Calculated properties

BeCdSi2P4 in I-4, interstitial H, in the growth that favours it most
functional: r2SCAN with HSE06 band edges
formation energy (charge +1, Fermi level at VBM): 0.60 eV
formation energy (charge -1, Fermi level at VBM): 3.38 eV

K2Cd(SeO3)2 in R-3m, interstitial O, in the growth that favours it most
functional: r2SCAN with HSE06 band edges
remark: further charges may be stable
formation energy (charge +1, Fermi level at VBM): 2.05 eV
formation energy (charge 0, Fermi level at VBM): 2.83 eV
formation energy (charge -1, Fermi level at VBM): 4.60 eV
formation energy (charge -2, Fermi level at VBM): 8.51 eV

Zn₂TeSe in P4̄m2, no. 115, Te self-interstitial, optimal growth conditions for forming the defect
functional: r2SCAN+rVV10 with HSE06 band edges
formation energy (charge -1, Fermi level at VBM): 4.83 eV

alpha-GeTe, substitutional Na on the Ge site, optimal growth conditions for forming the defect
functional: r2SCAN+rVV10 with HSE06 band edges
formation energy (charge 0, Fermi level at VBM): 0.21 eV
formation energy (charge -1, Fermi level at VBM): 0.21 eV

wolframite-type ScTaO₄, Ta self-interstitial, optimal growth conditions for forming the defect
functional: r2SCAN with HSE06 band edges
formation energy (charge -1, Fermi level at VBM): 8.68 eV
formation energy (charge -2, Fermi level at VBM): 13.91 eV
formation energy (charge -3, Fermi level at VBM): 19.26 eV

orthorhombic ZnGeN₂, substitutional O on the N site, Wyckoff position 4a at (0.1, 0.14, 0.39), chemical potentials set by the host's decomposition phases
functional: r2SCAN with HSE06 band edges
formation energy (charge +1, Fermi level at VBM): -1.45 eV
formation energy (charge 0, Fermi level at VBM): 1.78 eV
formation energy (charge -1, Fermi level at VBM): 5.47 eV

MgCd₂S₃ in Imm2, no. 44, substitutional In on the Cd site, optimal growth conditions for forming the defect
functional: r2SCAN with HSE06 band edges
remark: further charges may be stable
formation energy (charge +1, Fermi level at VBM): -1.88 eV
formation energy (charge -1, Fermi level at VBM): 4.15 eV

SrTiO3 in R-3c, Co on Ti's site, in the growth that favours it most
functional: r2SCAN with HSE06 band edges
remark: further charges may be stable; By its imaginary polar vibration the perfect crystal would distort at 0 K, and these numbers are for the undistorted form
formation energy (charge 0, Fermi level at VBM): 0.63 eV
formation energy (charge -1, Fermi level at VBM): 1.86 eV
formation energy (charge -2, Fermi level at VBM): 4.28 eV